First-principles data

compound & space group & theory & result \\
\hline
CuAs & P63/mmc & PBEsol & Allen–Dynes logarithmic average frequency 11.3 meV; defect-free London length λL 33 nm; clean-limit coherence length 205 nm; Fermi-surface variation of the superconducting energy gap Δ 37 %; λ⟨ω²⟩ 138 meV²; pair-breaking current density in the absence of defects 45 MA/cm² \\
As₂Li₃Sc & P-3m1, No. 164 & HSE06 & calculated minimum direct band gap 1.35 eV \\
L12 Pd₃V & - & r2SCAN & mass density 10.53 g cm⁻³; formation energy with respect to competing phases -7 meV atom⁻¹; cohesive energy 4.52 eV atom⁻¹; D(EF) 0.94 per eV per atom \\
AsNbO4 & Pna21 & PBEsol & E_f -2.12 eV atom⁻¹ \\